First-principles data

At the r²SCAN level, Zn4Ti (No. 74) shows an ωp of 3.72 eV, a root mean square (RMS) electron velocity on the Fermi surface of 3.77 ×10⁵ m/s, a ρ0 × λ of 15.7 ×10⁻¹⁶ Ω m², a ħω_p,min of 3.48 eV, a largest principal value of ωp of 4.13 eV and a resistivity–mean free path product along the best axis of 14.4 ×10⁻¹⁶ Ω m². According to r²SCAN, Zn3CuTa2 (No. 194) has an ωp of 3.41 eV, a root mean square (RMS) electron velocity on the Fermi surface of 2.79 ×10⁵ m/s, a ρ0 × λ of 13.4 ×10⁻¹⁶ Ω m², a ħω_p,min of 3.36 eV, a largest principal value of ωp of 3.51 eV and a resistivity–mean free path product along the best axis of 12.0 ×10⁻¹⁶ Ω m². At the r²SCAN+rVV10 level, La6CN2 (C2/m) shows an ωp of 2.59 eV, a root mean square (RMS) electron velocity on the Fermi surface of 3.63 ×10⁵ m/s, a ρ0 × λ of 28.8 ×10⁻¹⁶ Ω m², a ħω_p,min of 1.91 eV, a largest principal value of ωp of 2.92 eV and a resistivity–mean free path product along the best axis of 22.8 ×10⁻¹⁶ Ω m². At the r²SCAN level, CuPt2Pd (No. 74) shows an ωp of 6.66 eV, a root mean square (RMS) electron velocity on the Fermi surface of 5.35 ×10⁵ m/s, a ρ0 × λ of 6.51 ×10⁻¹⁶ Ω m², a ħω_p,min of 6.20 eV, a largest principal value of ωp of 7.22 eV and a resistivity–mean free path product along the best axis of 5.80 ×10⁻¹⁶ Ω m².